Simulation summary

Q: What does DFT-HSE06 give for substitutional Ni on the Ti site at the C49-TiSi$_2$(021)/Si(110) interface (1.19×10¹⁴ atoms/cm²) (remark: another sort of site lies lower; a nearly equal site gives another shift; an idealized interface; the same calculation in r2SCAN failed its lab check)?
A: The ΔΦ$_{Bn}$ (doped − undoped) is 0.23 eV.

Q: What does DFT-r2SCAN give for HfFeRuGa [I$\bar{4}$m2]?
A: The V$_{zz}$(Ru) is 0.25 ×10²¹ V/m², the Ru quadrupolar asymmetry parameter η$_Q$ is 0.00, the modulus of the ruthenium nuclear quadrupole coupling e²Qq/h is 2.81 MHz, the highest-frequency Ru NQR line is 0.842 MHz, the V$_{zz}$(Ga) is 0.24 ×10²¹ V/m² and the Ga quadrupolar asymmetry parameter η$_Q$ is 0.47.

Task: estimate the DFT-r2SCAN result for Ti$_6$AlSn [P2$_1$/m].
Answer: largest atomic magnetic moment 0.86 μ_B, J$_s$ 0.00 T and abs((N_↑ − N_↓)/(N_↑ + N_↓)) at E$_F$ 0.00 %

Q: What does PBEsol+DMFT at 600 K with a fixed double counting give for Ni$_4$AlGe$_3$ [Cm]?
A: The smaller of the magnetic-ion shares of the valence and conduction band edge states in DMFT, taken as 0 when no gap exists or a wide band sets it is 0.00 %.

Task: estimate the r2SCAN+rVV10 result for C$_{13}$H$_{10}$Br$_2$N$_2$O [C2/c].
Answer: V$_{zz}$(O) -12.6 ×10²¹ V/m², O quadrupolar asymmetry parameter η$_Q$ 0.82, modulus of the oxygen nuclear quadrupole coupling e²Qq/h 7.81 MHz, highest-frequency O NQR line 2.13 MHz, V$_{zz}$(N) -8.90 ×10²¹ V/m² and N quadrupolar asymmetry parameter η$_Q$ 0.30

Q: What does DFT-r2SCAN give for Zr$_3$Fe$_8$Al [R3m] (remark: metallic, and in good metals electrons carry most of the heat)?
A: The B/G is 1.78, the speed of longitudinal sound waves is 5.84 km s⁻¹, the v$_t$ is 3.31 km s⁻¹, the Debye sound velocity v$_D$ is 3.68 km s⁻¹, the θ$_D$ is 451 K and the minimum lattice thermal conductivity κ$_{min}$ is 1.2 W/(m K).

Q: What does DFT-r2SCAN give for MgVF$_6$ [C2/m] (biaxially strained by +1% in the (100) plane)?
A: The cell length a is 17.14 angstrom, the length of lattice vector b is 5.501 angstrom, the lattice parameter c is 7.573 angstrom, the density is 2.936 g/cm3, the average distance from each atom to its closest neighbor is 1.825 angstrom and the minimum first-shell distance around F is 1.758 angstrom.

Q: What does DFT-HSE06 give for Co$_2$Cu$_2$Al$_3$ [I4mm]?
A: The calculated E$_g$ is 0.00 eV.

Task: estimate the PET-OMat-S (machine-learned potential) result for a (110)-oriented surface of Ti$_4$CuGa$_5$ [P4/m] (13.1 Å thick film).
Answer: surface energy per unit area 1.82 J/m²

Q: What does DFT-r2SCAN give for Ca4ScNb3N8 [R-3m]?
A: The bare intraband plasma frequency ħω_p is 3.87 eV, the minimum unscreened plasma energy over polarizations is 3.37 eV, the ħω of the lowest plasmon is 1.46 eV, the transparency bandwidth above the plasmon resonance is 0.70 eV, the solar absorptance of an opaque sample is 63 % and the VLT (10 nm film) is 71 %.

Task: estimate the EAM (force field) result for Pt$_7$Pd [Fm$\bar{3}$m] (+2.25% (001) biaxial strain, out-of-plane dimension fixed).
Answer: strain energy 25.85 meV atom⁻¹ and ⟨σ$_∥$⟩ (tension positive) 11.29 GPa

Task: estimate the DFT-r2SCAN result for SrPt5Ge3 [Cmcm].
Answer: plasma energy 3.13 eV, √⟨v_F²⟩ 4.42 ×10⁵ m/s, product of resistivity and mean free path 23.7 ×10⁻¹⁶ Ω m², smallest intraband plasma frequency 2.35 eV, maximum plasma energy ħω_p 3.60 eV and ρλ product along the best axis 18.7 ×10⁻¹⁶ Ω m²

Q: What does DFT-r2SCAN give for ScZr4P5 [I4/mmm] (remark: metallic, and in good metals electrons carry most of the heat)?
A: The B/G is 1.66, the speed of longitudinal sound waves is 6.92 km s⁻¹, the v$_t$ is 4.00 km s⁻¹, the Debye sound velocity v$_D$ is 4.44 km s⁻¹, the θ$_D$ is 499 K and the minimum lattice thermal conductivity κ$_{min}$ is 1.2 W/(m K).

Task: estimate the r2SCAN+rVV10 result for Sb(0001) on ZnWO4(010) (wolframite structure) (remark: this method failed a lab check: a work of adhesion's change between two substrates).
Answer: work of interfacial separation per unit area 0.36 J/m² and work of adhesion W$_{ad}$ (at most 2γ_metal) 0.36 J/m²

Task: estimate the optPBE-vdW result for Ag2FeCuP2O8 [P-4] (-1.5% uniaxial strain along [001]).
Answer: magnetic moment per atom 0.31 Bohr magnetons per atom

Q: What does r2SCAN+rVV10 give for Al$_3$IrTe$_6$ [P$\bar{3}$1c]?
A: The modulus of rigidity (G) is 10 GPa and the Young's modulus of elasticity is 24 GPa.